Ti6AsN4 in Cmcm was studied in r2SCAN, where its unscreened plasma energy of free electrons equals 2.86 eV, its least unscreened plasma energy over polarisations equals 2.48 eV, its lowest plasmon equals 16.15 eV, its plasmonic quality −ε1/ε2 at 633 nm equals 0.32, its sunlight absorbed by an opaque piece equals 37 % and its daylight through a 10 nm film equals 24 %.